DFT (PBEsol) predicts that AsNaSe2 (#160) has a unit-cell volume (hexagonal axes, Z = 3) of 275.1 Å³.